Computed values

| Crystal | Symmetry | Functional | Result |
|---|---|---|---|
| Fe7Pt6 | R-3m | r2SCAN meta-GGA | unit cell volume (hexagonal axes, Z = 3) 527.7 Å³; volume per atom 13.53 Å³ |
| monoclinic ZrPtP2F2 | Pm, no. 6 | PBE+D3(BJ) | unit cell volume (Z = 1) 107.8 Å³ |
| SrPt2Bi4 | P42/mnm | r²SCAN+rVV10 | unit cell volume (14 atoms) 375.2 Å³; volume per atom 26.80 Å³ |
| LiCa2NiN2 | Pmmm | r2SCAN meta-GGA | unit cell volume (Z = 1) 90.78 Å³ |
| trigonal boron bismuthide | P-3m1, no. 164 | r²SCAN+rVV10 | unit cell volume 1580 Å³; number of atoms in the cell 72 |
| monoclinic Ba3CuAg2O6 | C2/m, no. 12 | MACE-MPA-0 (machine-learned potential) | unit cell volume 407.4 Å³; number of atoms in the cell 24 |
| triclinic C10H8N2O2S | P-1, no. 2 | SevenNet-l3i5+D3(BJ) (machine-learned potential) | unit cell volume 475.1 Å³; number of formula units Z 2; volume per atom 10.33 Å³ |
| orthorhombic Ni2InSb | Pmma, no. 51 | r2SCAN meta-GGA | unit cell volume (8 atoms) 136.5 Å³ |
| monoclinic In3S4 | C2/m, no. 12 | HSE12s | unit cell volume 321.6 Å³; number of atoms in the cell 14; volume per atom 22.97 Å³ |
| rhombohedral CsFeF6 | R-3m, no. 166 | r2SCAN meta-GGA | unit cell volume (hexagonal axes) 414.1 Å³; number of formula units Z 3 |
| tetragonal lithium aluminum selenide | I-42d, no. 122 | PET-OMat-S+D3(BJ) (machine-learned potential) | unit cell volume 359.6 Å³; number of atoms in the cell 16; volume per atom 22.48 Å³ |
| BaSmCuS3 | Cmcm | DFT (PBE) | unit cell volume (24 atoms) 579.1 Å³ |
| tetragonal WTaO4 | P-421m, no. 113 | DFT (PBE) | unit cell volume 140.8 Å³; number of atoms in the cell 12 |
| rhombohedral CaPd4Zn2In | R-3m, no. 166 | r2SCAN meta-GGA | unit cell volume (hexagonal axes) 395.5 Å³; number of atoms in the cell 24; volume per atom 16.48 Å³ |
| KLiPu2Cl8 | P2/m | r²SCAN+U | unit cell volume 360.1 Å³; number of formula units Z 1 |
| orthorhombic MgZr3 | Pmmn, no. 59 | r2SCAN meta-GGA | unit cell volume (Z = 2) 181.8 Å³ |
| orthorhombic Ti2ZnGa3 | Cmmm, no. 65 | r2SCAN meta-GGA | unit cell volume 182.0 Å³; number of formula units Z 2 |
| monoclinic MgCd2S2Te | Cm, no. 8 | HSE06 hybrid DFT | unit cell volume 332.3 Å³; number of atoms in the cell 12 |
| monoclinic SrPdP6 | C2/m, no. 12 | r2SCAN meta-GGA | unit cell volume 346.9 Å³; number of formula units Z 2; volume per atom 21.68 Å³ |
| monoclinic In3AlP4 | Cm, no. 8 | PET-MAD-S 1.6 (machine-learned potential) | unit cell volume 389.0 Å³; number of formula units Z 2; volume per atom 24.31 Å³ |
| triclinic Co2Zr2TaN5 | P1, no. 1 | r²SCAN+rVV10 | unit cell volume (Z = 2) 219.0 Å³ |
| Ti2Ga | P63/mmc | DFT (PBEsol) | unit cell volume 93.35 Å³; number of formula units Z 2; volume per atom 15.56 Å³ |
| hexagonal ZrIrP | P-62m, no. 189 | r2SCAN meta-GGA | unit cell volume 139.2 Å³; number of atoms in the cell 9 |
| tetragonal PtHg2 | P4/mmm, no. 123 | optB86b-vdW | unit cell volume (3 atoms) 67.20 Å³; volume per atom 22.40 Å³ |
| TiV2Rh9 | P-3m1 | r2SCAN meta-GGA | unit cell volume 163.1 Å³; number of formula units Z 1; volume per atom 13.60 Å³ |
| orthorhombic HfTiSi2O8 | Pmmm, no. 47 | PET-OMAD-S+D3(BJ) (machine-learned potential) | unit cell volume (12 atoms) 115.0 Å³; volume per atom 9.583 Å³ |
| tetragonal Y4Si2N | I4/mmm, no. 139 | DFT (PBEsol) | unit cell volume 307.3 Å³; number of atoms in the cell 14 |
| cubic boron phosphide | - | DFT (PBEsol) | unit cell volume 92.42 Å³; number of atoms in the cell 8; volume per atom 11.55 Å³ |
| orthorhombic LiCrVO4 | Imma, no. 74 | r²SCAN+U | unit cell volume 281.4 Å³; number of formula units Z 4 |
| tetragonal In2GaAs3 | I-4m2, no. 119 | DFT (PBEsol) | unit cell volume 316.1 Å³; number of atoms in the cell 12 |
| MnP-type IrSi | Pnma | r2SCAN meta-GGA | unit cell volume 113.4 Å³; number of formula units Z 4 |
| β-silicon nitride | - | DFT (PBE) | unit cell volume 148.9 Å³; number of atoms in the cell 14 |